Simulation summary

With DD-RSH-CAM, we obtain for sulfur-site fluorine (FS) in ScPSe3S in P-1 an E(0/+) - E_VBM of 0.91 eV, an E_CBM - E(0/+) of 1.43 eV, an E(-/0) - E_VBM of 1.26 eV and an E_CBM - E(-/0) of 1.09 eV.
With HSE06 hybrid DFT, we obtain for silicon-site aluminum (AlSi) in β-YPS (remark: further charges may be stable) an E(-/0) - E_VBM of 1.12 eV and an E_CBM - E(-/0) of 5.48 eV.